Crystal	Space group	Case	Method	Remark	Result	experimental value
K2MgO6Se2	R-3m, rhombohedral	-	r²SCAN	-	field gradient Vzz (K) -1.39 ×10²¹ V/m²; field gradient's asymmetry (K) 0.00; quadrupole coupling size (K) 2.03 MHz; highest NQR line (K) 1.01 MHz; field gradient Vzz (Mg) -0.30 ×10²¹ V/m²; field gradient's asymmetry (Mg) 0.00	-
CsCl-type GaRu	-	+1.5% biaxial strain in the (001) plane, other dimensions held	SCAN	-	density of states within about 0.2 eV of the Fermi level 0.846 states/eV per atom; mean Fermi velocity 5.091 10⁵ m/s; energy relative to the unstrained cell 10.55 meV/atom; mean in-plane stress, positive in tension 7.714 GPa	-
Ga2La3O24Sr5V6	Cm, monoclinic	double counting: fixed, bands: r2scan, kelvin: 600	r2SCAN+DMFT at 600 K with a fixed double counting, paramagnetic	-	paramagnet's gap by DMFT 0.0 eV; paramagnet's largest lasting local moment along one axis by DMFT 0.81 μB; largest instantaneous local moment along one axis by DMFT 1.66 μB	-
amorphous Zr92La8 oxynitride with 12% N	-	-	r2SCAN+rVV10	a learned potential made the glass; this method failed its lab check; its conductivities tend to be low	Allen-Feldman thermal conductivity (600 K) 1.15 W/(m K)	-
LiNbO3-type LiO3Ta	-	Ni atom occupying a Ta lattice site (NiTa)	r2SCAN, against HSE06's band edges	-	defect's donor level, below the conduction-band bottom 4.00 eV; defect's acceptor level, above the valence-band top 1.38 eV; defect's deepest level, from the nearer band edge 2.36 eV	-
CInZr3	Pm-3m, cubic	-	r²SCAN	-	density 6.97 g/cm³; cohesive energy 6.06 eV/atom; states at Fermi level 0.453 per eV per atom	-
NiPd2Zn3	P4/mmm, tetragonal	-	r²SCAN	-	bulk modulus 164 GPa	-
bixbyite In2O3	Ia-3	interstitial Cr	r2SCAN with HSE06 band edges	further charges may be stable	unpaired electrons (charge +4) 2; unpaired electrons (charge +3) 3	-
AgAlSe4Sn	I-4, tetragonal	-	HSE	-	computed least direct gap 2.09 eV; computed band gap with spin-orbit coupling 1.97 eV; computed least direct gap with spin-orbit coupling 1.97 eV	AgAlSe4Sn (tetragonal): band gap 1.85 eV
Te6TiV2	C2/m, monoclinic	-	r2SCAN+rVV10	-	energy of formation -0.6 eV/atom	-
Im-3m Fe(110) on I41/amd GdVO4(100)	-	-	r2SCAN+rVV10	this method failed a lab check: work of separation	work of separation 1.26 J/m²	-
PbSe2Sn	P4/mmm, tetragonal	-	rVV10	-	lowest optical phonon at the zone centre (negative if imaginary) -45.93 cm⁻¹	-
NbTe2	P-6m2, hexagonal	-	r2SCAN+D3(BJ)	-	density of states within about 0.4 eV of the Fermi level 0.747 states/eV per atom	-
orthorhombic O3SnSr	Pnma, orthorhombic	-	HSE06 (on a learned potential's structures, which DFT didn't relax again where its forces were small, with any size correction from that potential's own relaxations, and in HSE06's lattice)	-	migration barrier for O by vacancies in all three directions, by HSE06 0.68 eV	-
CaIn2Y	P4/mmm, tetragonal	-	r²SCAN	-	field gradient Vzz (In) -4.16 ×10²¹ V/m²; field gradient's asymmetry (In) 0.88; quadrupole coupling size (In) 77.7 MHz; highest NQR line (In) 12.1 MHz	-
KSiF5	Imm2	-	HSE	-	computed band gap 9.1 eV	-
AsPSnZn	Cc, monoclinic	-	HSE	-	computed least direct gap 1.14 eV; computed band gap with spin-orbit coupling 1.09 eV; computed least direct gap with spin-orbit coupling 1.09 eV	-
As4Se8Si	F-43m, cubic	-	r2SCAN+rVV10	without LO-TO splitting	top optical phonon 381 cm-1	-
CuPt2Sc2Zn	Ibam, orthorhombic	-	r²SCAN	-	electrons per atom (filled shells, Sc 3d) 1.8; band centre from the Fermi level (filled shells, Sc 3d) -2.59 eV; electrons per atom (filled shells, Pt 5d) 9.1; band centre from the Fermi level (filled shells, Pt 5d) -3.82 eV; electrons per atom (filled shells, Cu 3d) 9.8; band centre from the Fermi level (filled shells, Cu 3d) -2.91 eV	-
Fe2O8P2Sr	P21/c, monoclinic	-	r2SCAN+U	-	computed least direct gap 3.33 eV	-
Cd3S2Se4Zn3	P3m1, trigonal	-	N12	-	hole mass (harmonic mean over directions) 0.320 m_e	-
β-H3RbSi	-	-	GGA-PBEsol	-	mean electronic relative permittivity 3.990; long-wavelength refractive index (mean over directions) 1.997	-
InS	Pnnm, orthorhombic	-	r2SCAN, from the elastic constants	-	longitudinal sound speed of a polycrystal 3.30 km/s; shear sound speed of a polycrystal 1.99 km/s; Debye temperature from the elastic constants 213 K	-
AsIn6P4Sb	Cm, monoclinic	-	r²SCAN	-	shortest distance from Sb to its first shell of neighbours 2.735 Å; longest distance from Sb to its first shell of neighbours 2.774 Å	-
Cl6MgSbTl	P312, trigonal	-	r2SCAN+rVV10	-	volume 29 Å³/atom	-
As2CaNiRu	I-4m2, tetragonal	-	r²SCAN	-	volume 18 Å³/atom	-
Cu11NiY	C2/m, monoclinic	-	r²SCAN	-	energy of formation -0.1 eV/atom	-
FeInRh4Zn2	P4/mmm, tetragonal	-	r²SCAN	-	magnetisation 0.47 T; spin polarisation at Fermi level 13 %	-
Y8CoSn2	C2/m	-	r²SCAN	-	mean Bader charge (Y) 0.93 e; mean Bader charge (Co) -2.73 e; mean Bader charge (Sn) -2.34 e	-
CrB(010) [Cmcm]/MgO(100) [Fm-3m], fit 2	-	-	r2SCAN+rVV10	this method failed a lab check: work of separation	work of separation 1.02 J/m²	-
NiPt8	I4/mmm, tetragonal	-	r²SCAN	-	volume 15 Å³/atom	-
FeAsP	P21/c	-	r²SCAN	-	shear modulus 145 GPa; Young's modulus 338 GPa; Poisson ratio 0.16; density 6.51 g/cm³; hydrostatic bulk modulus 165 GPa; universal anisotropy index 0.44	-